Hf2MnRb2Se6 (C2/m) was studied in r2SCAN+rVV10, where its sizes of spin moments (with spin-orbit coupling, Mn) equals 4.42 μB.

Within DFT (r2SCAN), MnBi3S6 (P21/m) is found to have a sizes of spin moments (with spin-orbit coupling, Mn) of 3.64 μB.